Computed values

r2SCAN shifted to the HSE06 gap run on rhombohedral rubidium bismuth fluoride RbBiF6 (R-3, No. 148) finished: n(0) = 1.52, high-frequency dielectric constant ε_∞ = 2.31, index of refraction n for 589 nm light = 1.54, long-wavelength Δn = 0.019, birefringence Δn at 589 nm = 0.019, ν_d = 46
r²SCAN run on orthorhombic Ni2Si finished: room-temperature resistivity = 18.0 μΩ·cm [observed: resistivity 25 μΩ cm (orthorhombic, approximate)]